Compound; Symmetry; Method; Result
CoB2SnO6; R-3; DFT-PBEsol; volume of the conventional unit cell (hexagonal axes, Z = 3) 286.1 Å³
CeTiGe; I4/mmm; DFT-r2SCAN; "cell volume V 274.8 Å³; number of formula units Z 4; volume per atom 22.90 Å³"
Ca2Al3InO8; Pm; DFT-PBEsol; "conventional cell volume 157.0 Å³; number of formula units Z 1"
Ti3Ga; Pm-3n; DFT-r2SCAN; "unit cell volume 129.2 Å³; number of formula units Z 2"
GeSiCSn; Pmm2; DFT-r2SCAN; "unit cell volume (4 atoms) 71.83 Å³; volume per atom 17.96 Å³"
W2MoPt; Pmmm; DFT-PBEsol; "unit cell volume (4 atoms) 61.77 Å³; volume per atom 15.44 Å³"
Ni; Fm-3m; r2SCAN+D4; "cell volume V 41.68 Å³; number of atoms in the cell 4"
Ag2SnBr4Cl2; I4/mmm; DFT-PBEsol; volume of the unit cell (Z = 2) 464.7 Å³
MgHgTe2; P-4m2; B3LYP+SOC; "volume of the unit cell 144.1 Å³; number of formula units Z 1"
Mo3VSe8; P-6m2; r2SCAN+D3(BJ); "cell volume (12 atoms) 245.7 Å³; volume per atom 20.48 Å³"
RbLiSO; P3m1; DFT-PBE; "unit cell volume 187.5 Å³; number of formula units Z 2"
Ba2CdSeO6; Fm-3m; DFT-HSE06; "volume of the unit cell (40 atoms) 542.3 Å³; volume per atom 13.56 Å³"
LiNO3 (lithium nitrate); R-3c; MACE-MPA-0 (machine-learned potential); "volume of the conventional unit cell (hexagonal axes) 310.4 Å³; number of atoms in the cell 30"
vacancy-ordered double perovskite rubidium hexachlorostannate(IV); Fm-3m; DFT-r2SCAN; "unit cell volume 1055 Å³; number of atoms in the cell 36"
La4Sn3; R-3; r2SCAN+SOC; "volume of the conventional unit cell (hexagonal axes) 1434 Å³; number of formula units Z 6; volume per atom 34.14 Å³"
Sr2CaAlWN5; P1; DFT-r2SCAN; "unit cell volume 324.8 Å³; number of formula units Z 2; volume per atom 16.24 Å³"
Zr4Al2CN; P-3m1; PET-OMat-S (machine-learned potential); conventional cell volume (8 atoms) 135.9 Å³
RbPu3I8; R-3m; r2SCAN+rVV10; "unit cell volume (hexagonal axes, 36 atoms) 1629 Å³; volume per atom 45.26 Å³"
Al2NO; R-3m; DFT-PBEsol; volume of the conventional unit cell (hexagonal axes, 12 atoms) 114.5 Å³
γ-trigermanium tetranitride; -; PET-OMAD-S (machine-learned potential); "unit cell volume 556.7 Å³; number of formula units Z 8; volume per atom 9.940 Å³"
KTaO3 (potassium metatantalate); Pm-3m; BEEF-vdW; "cell volume V 65.65 Å³; number of atoms in the cell 5"
NbB4; Immm; DFT-PBEsol; unit cell volume (10 atoms) 89.63 Å³
Zr2MnCu; Immm; DFT-r2SCAN; "conventional cell volume 531.8 Å³; number of atoms in the cell 32"
Mg5Rh6Si; Cmmm; DFT-r2SCAN; "unit cell volume 341.0 Å³; number of atoms in the cell 24"
ScAl(SH)2S2; P1; r2SCAN+rVV10; "cell volume V 153.5 Å³; number of atoms in the cell 8; volume per atom 19.19 Å³"
Th4Pt3AuCdBi; Pm; DFT-r2SCAN; unit cell volume (Z = 1) 248.3 Å³
Heusler TiRu2Sn; Fm-3m; SevenNet-l3i5 (machine-learned potential); unit cell volume (16 atoms) 250.4 Å³
cubic antiperovskite potassium auride oxide; -; PBEsol+D3; unit-cell volume (5 atoms) 135.4 Å³
Ag5Se2F2; C2/m; DFT-r2SCAN; "unit-cell volume 365.8 Å³; number of formula units Z 2"
Zr2TaBC2; Cmcm; DFT-r2SCAN; "unit cell volume (Z = 4) 301.2 Å³; volume per atom 12.55 Å³"
orthorhombic calcium dihydride; -; DFT (LDA); "unit-cell volume 131.6 Å³; number of formula units Z 4"
K2TaNbO6; Pmm2; PET-OMAD-S (machine-learned potential); volume of the unit cell (10 atoms) 127.2 Å³